DFT-LDA gives Tl2MgSr (#225) a unit-cell volume of 418.7 Å³ and a number of atoms in the cell of 16.
r2SCAN+rVV10+SOC gives LuNaO2 (#194) a unit-cell volume of 104.4 Å³ and a number of formula units Z of 2.
r2SCAN+U gives ZrAlMnO5 (#14) a unit-cell volume (64 atoms) of 656.6 Å³ and a volume per atom of 10.26 Å³.
r2SCAN+rVV10 gives NdPrCl6 (#174) a unit-cell volume of 203.1 Å³ and a number of atoms in the cell of 8.